Formula; Symmetry; Functional; Result
LuMn2Si2; I4/mmm; r2SCAN; "Mn quadrupolar coupling magnitude 10.4 MHz; highest Mn NQR frequency 3.12 MHz; Vzz at the Si nucleus 1.26 ×10²¹ V/m²; ηQ(Si) 0.00"
LaFe2Si; R-3m; r2SCAN; "elastic modulus c11 222 GPa; elastic modulus c12 71.1 GPa; elastic modulus c13 43.3 GPa; elastic modulus c33 134 GPa; elastic modulus c44 17.4 GPa; elastic modulus c14 -0.8 GPa"